We ran DFT-PBEsol on CaSn3Se4 (space group Pm-3m) and found that its volume of the unit cell is 208.9 Å³, its number of formula units Z is 1 and its volume per atom is 26.11 Å³.

When Cd3HgS2Te2 (space group R3m) is calculated with r²SCAN+rVV10, the cell volume (hexagonal axes) is 711.8 Å³ and the number of formula units Z is 3.

When BST50 (space group R3m) is calculated with DFT (r2SCAN), the conventional cell volume (hexagonal axes) is 374.6 Å³, the number of atoms in the cell is 30 and the volume per atom is 12.49 Å³.

We ran PET-MAD-S 1.6 (machine-learned potential) on Cd2Hg3S5 (space group R3m) and found that its unit-cell volume (hexagonal axes) is 775.1 Å³ and its number of formula units Z is 3.